Au7Mn (Fm-3m, cubic) was studied in r2SCAN, where its logarithmic volume derivative of the magnetic moment equals 0.24 and its bulk modulus (K) equals 145 GPa.